Within vdW-DF3-opt2, tetragonal RuPt (P4/mmm) ([100]–[001] shear strain: +1.8%) is found to have a lowest zone-center optical phonon frequency (negative if imaginary) of 157.6 cm⁻¹. Within MACE-MPA-0 (machine-learned potential), WPtRh (I4mm) is found to have a lowest zone-center optical phonon frequency (negative if imaginary) of 101.3 cm⁻¹. tetragonal BAl₄Sb₅ (I4̄) was studied in MACE-MPA-0 (machine-learned potential), where its lowest zone-center optical phonon frequency (negative if imaginary) equals 77.38 cm⁻¹. Within HSE06 hybrid DFT, rhombohedral Ti₂Ni₂GeSi (R3m) is found to have a lowest zone-center optical phonon frequency (negative if imaginary) of 96.96 cm⁻¹.